* hexagonal silver(I) chloride (space group P6<sub>3</sub>mc, hexagonal): PBEsol conventional cell volume (4 atoms) 102.1 Å³
* In3GaNSb3 (space group Pmm2): PET-OMAD-S (machine-learned potential) conventional cell volume 217.8 Å³, number of atoms in the cell 8
* Mn6In2B (space group P-3m1): r2SCAN conventional cell volume 135.1 Å³, number of atoms in the cell 9
* orthorhombic Ge<sub>2</sub>ScSn (space group Cmcm, orthorhombic): r2SCAN conventional cell volume 329.2 Å³, number of atoms in the cell 16